compound, symmetry, system, method, result
diamond-cubic C, -, "interstitial H (H_i) diffusion, q = -1", r2SCAN, E_m (3D) 2.48 eV
Zn4P6ON12, I-43m, "neutral N vacancy, N-rich", r2SCAN, ΔE_f 4.0 eV